Ba2BiInSe5 (Cmc21) | LAK | unit cell volume (36 atoms): 1174 Å³ | volume per atom: 32.62 Å³
Cd1 Hg2 S3 Se1 Zn1 (Pm, monoclinic) | HSE06 | unit cell volume: 200.2 Å³ | number of formula units Z: 1
Cu6 S5 Se1 (Cm, monoclinic) | MACE-MPA-0 (machine-learned potential) | unit cell volume: 422.4 Å³ | number of formula units Z: 2
Ba1 Co1 H6 Li1 (F-43m, cubic) | WC | unit cell volume (36 atoms): 402.4 Å³ | volume per atom: 11.18 Å³
NbNiRh (Amm2) | r2SCAN | unit cell volume (Z = 4): 168.6 Å³
Hf1 Mg3 Pd4 (P4/mmm, tetragonal) | HSE06 | unit cell volume: 133.6 Å³ | number of atoms in the cell: 8
Mg4ZnS2Te3 (R3m) | HSE06 | unit cell volume (hexagonal axes): 843.5 Å³ | number of atoms in the cell: 30
Hf1 Se6 Ta1 Zr1 (P312, trigonal) | PBE+D3(BJ) | unit cell volume: 206.4 Å³ | number of atoms in the cell: 9